Simulation summary

compound; symmetry; method; result
cubic SrNaB12; Fm-3m, no. 225; r2SCAN; "absorption cross section per unit volume of a small sphere in water from 400 to 700 nm 2.4 μm²/μm³; absorption cross section per unit volume of a small sphere in water from 700 to 1350 nm 30 μm²/μm³"
monoclinic CrCoY2O6; P21/c, no. 14; r2SCAN+U; "a-axis electron effective mass 2.5 m₀; me* along b 2.6 m₀; out-of-plane (⊥ ab) electron effective mass m* 11 m₀"
monoclinic ZnKSbTe3; P21/m, no. 11; r2SCAN+rVV10; "Vzz at the K nucleus -0.24 ×10²¹ V/m²; asymmetry parameter of the electric field gradient at K 0.60; absolute value of eQV_zz/h at the potassium nucleus 0.347 MHz; highest-frequency K NQR line 0.183 MHz; Vzz at the Zn nucleus -1.11 ×10²¹ V/m²; asymmetry parameter of the electric field gradient at Zn 0.27"
Cu2ZnSnTe3Se; Cm; r2SCAN+rVV10; "average QTAIM atomic volume of Cu 16.5 Å^3; average QTAIM atomic volume of Zn 16.6 Å^3; average QTAIM atomic volume of Sn 25.1 Å^3; average QTAIM atomic volume of Te 36.6 Å^3; average QTAIM atomic volume of Se 29.9 Å^3"